Computed values

Within DFT-r2SCAN, NiAu7Zn4 (No. 2) is found to have a Ni–Zn nearest-neighbor distance of 2.47 Å, a Ni–Au nearest-neighbor distance of 2.60 Å and an Au–Zn nearest-neighbor distance of 2.61 Å.
Within r2SCAN+rVV10, Ba2Pd3As2 (No. 14) is found to have a Pd–As nearest-neighbor distance of 2.41 Å and a Ba–Pd nearest-neighbor distance of 3.11 Å.
TiFeRhSi (F-43m) was studied in DFT-r2SCAN, where its Fe–Si nearest-neighbor distance equals 2.55 Å, its Ti–Fe nearest-neighbor distance equals 2.55 Å and its Ti–Rh nearest-neighbor distance equals 2.55 Å.
Tl2ThTeO6 (Fm-3m) was studied in DFT-r2SCAN, where its Te–O nearest-neighbor distance equals 1.94 Å, its Th–O nearest-neighbor distance equals 2.31 Å and its Tl–O nearest-neighbor distance equals 3.01 Å.
Within DFT-r2SCAN, KNaSO4 (No. 164) is found to have a S–O nearest-neighbor distance of 1.46 Å, a Na–O nearest-neighbor distance of 2.36 Å and a K–O nearest-neighbor distance of 2.51 Å.
Within DFT-r2SCAN, Bi7Ta3O18 (No. 1) is found to have a Ta–O nearest-neighbor distance of 1.87 Å and a Bi–O nearest-neighbor distance of 2.05 Å.
Cs9Tl4O3 (No. 197) was studied in DFT-r2SCAN, where its Cs–O nearest-neighbor distance equals 2.85 Å and its nearest-neighbour spacing d(Tl–Tl) equals 3.15 Å.
Hf2BN (No. 63) was studied in DFT-r2SCAN, where its nearest-neighbour spacing d(B–B) equals 1.84 Å and its Hf–N nearest-neighbor distance equals 2.18 Å.
NiPd3 (No. 25) was studied in DFT-r2SCAN, where its Ni–Pd nearest-neighbor distance equals 2.67 Å and its nearest-neighbour spacing d(Pd–Pd) equals 2.67 Å.
Within DFT-r2SCAN, NdNi4B (No. 191) is found to have a Ni–B nearest-neighbor distance of 2.04 Å, a nearest-neighbour spacing d(Ni–Ni) of 2.49 Å and a Nd–Ni nearest-neighbor distance of 2.89 Å.
Within DFT-r2SCAN, Ca2Pt4Zn3Ge (No. 115) is found to have a Pt–Zn nearest-neighbor distance of 2.47 Å, a Pt–Ge nearest-neighbor distance of 2.50 Å and a Ca–Zn nearest-neighbor distance of 3.18 Å.
C10H10Br4I2N2O2U (P-1) was studied in r2SCAN+rVV10, where its N–H nearest-neighbor distance equals 1.03 Å, its H–C nearest-neighbor distance equals 1.08 Å, its nearest-neighbour spacing d(C–C) equals 1.38 Å, its U–O nearest-neighbor distance equals 1.77 Å, its C–I nearest-neighbor distance equals 2.08 Å and its H–Br nearest-neighbor distance equals 2.30 Å.
Sr5CaSb4 (No. 12) was studied in r2SCAN+rVV10, where its Sr–Sb nearest-neighbor distance equals 3.25 Å and its Ca–Sb nearest-neighbor distance equals 3.31 Å.
BaMg2Zn4Al (No. 166) was studied in DFT-r2SCAN, where its Zn–Al nearest-neighbor distance equals 2.64 Å, its Mg–Zn nearest-neighbor distance equals 2.70 Å and its Ba–Zn nearest-neighbor distance equals 3.49 Å.
Li(N2H4)2(BH4) (No. 29) was studied in r2SCAN+rVV10, where its N–H nearest-neighbor distance equals 1.02 Å, its B–H nearest-neighbor distance equals 1.22 Å and its Li–N nearest-neighbor distance equals 2.05 Å.
PtSbTe4 (No. 10) was studied in r2SCAN+rVV10, where its Pt–Te nearest-neighbor distance equals 2.72 Å and its Sb–Te nearest-neighbor distance equals 2.99 Å.
La2SnO5 (No. 62) was studied in DFT-r2SCAN, where its Sn–O nearest-neighbor distance equals 2.05 Å and its La–O nearest-neighbor distance equals 2.31 Å.
Within DFT-r2SCAN, Ca2NiAs2 (Cmc21) is found to have a Ni–As nearest-neighbor distance of 2.37 Å and a Ca–As nearest-neighbor distance of 2.86 Å.
Within r2SCAN+rVV10, Tl2PbHfS4 (No. 15) is found to have a Hf–S nearest-neighbor distance of 2.52 Å, a Pb–S nearest-neighbor distance of 2.92 Å and a Tl–S nearest-neighbor distance of 3.03 Å.
Bi(SeO3)Cl (No. 62) was studied in DFT-r2SCAN, where its Se–O nearest-neighbor distance equals 1.70 Å, its Bi–O nearest-neighbor distance equals 2.23 Å and its Bi–Cl nearest-neighbor distance equals 2.97 Å.
Within DFT-r2SCAN, PdCuGa5 (No. 15) is found to have a Cu–Ga nearest-neighbor distance of 2.45 Å and a Pd–Ga nearest-neighbor distance of 2.49 Å.
CePS (No. 62) was studied in DFT-r2SCAN, where its nearest-neighbour spacing d(P–P) equals 2.23 Å and its Ce–S nearest-neighbor distance equals 2.85 Å.
Ca2InGa7 (P-4m2) was studied in DFT-r2SCAN, where its nearest-neighbour spacing d(Ga–Ga) equals 2.44 Å, its In–Ga nearest-neighbor distance equals 2.70 Å and its Ca–Ga nearest-neighbor distance equals 3.33 Å.
Mn2O(PO4) (No. 15) was studied in r2SCAN+U, where its P–O nearest-neighbor distance equals 1.53 Å and its Mn–O nearest-neighbor distance equals 1.89 Å.